Simulation summary

## RuPtNi2 (space group P4/mmm), (110) surface, 11.2 Å film
mBEEF results
vacuum work function: 5.15 eV

## cubic V<sub>3</sub>TiN<sub>4</sub> (100) surface (space group #221), V<sub>2</sub>N<sub>2</sub> termination above TiVN<sub>2</sub>
r²SCAN results
vacuum work function: 3.27 eV

## Mo<sub>2</sub>Ti<sub>3</sub>, thin (0001)-oriented layer, approx. thickness: 9 Å, orientation: {111} (parent cubic basis), substitution: Mn for outermost Ti
MS0 results
vacuum work function: 4.60 eV

## rhombohedral AgPd<sub>4</sub> (01-12) surface (space group #166)
r²SCAN results
vacuum work function: 4.89 eV

## rhombohedral CuCs<sub>5</sub>As<sub>2</sub> (10-10) surface (space group #166), 5.3 Å thick
BEEF-vdW results
vacuum work function: 2.01 eV

## La2Rh3IrGe4 (space group P-4m2), (100) surface, ending in LaRh2Ge2 over LaRhIrGe2
r²SCAN results
vacuum work function: 3.96 eV

## hexagonal AlPtMn (10-12) surface (space group #194)
r²SCAN results
vacuum work function: 4.50 eV

## ScCo2Si2 (space group I4/mmm), (001) surface, ending in half a plane of Sc over Si
r²SCAN results
vacuum work function: 3.26 eV

## Au<sub>3</sub>BaGe, thin (100)-oriented layer, film thickness ~12 Å, plane indexed on the ordered lattice, Ag replacing the outermost Au atoms
HSE06 results
vacuum work function: 3.60 eV

## Co5Ni2 (space group C2/m), (112) surface, ending in Co5Ni2 over Co5Ni2
r²SCAN results
vacuum work function: 4.98 eV

## L12 PbPd<sub>3</sub> (221) surface
r²SCAN results
vacuum work function: 4.40 eV

## PdSn2 (space group Fm-3m), (331) surface
PBEsol results
vacuum work function: 4.36 eV